DFT results

Calculations on Mn(SCN)<sub>2</sub> [C2/m, No. 12] with r2SCAN+rVV10 yield an abs(C<sub>Q</sub>) for S of 34.2 MHz and a highest S NQR frequency of 17.1 MHz.

Calculations on Sr2AlHO3 [I4mm] with r²SCAN yield an abs(C<sub>Q</sub>) for H of 0.0046 MHz and a highest H NQR frequency of 0.0034 MHz.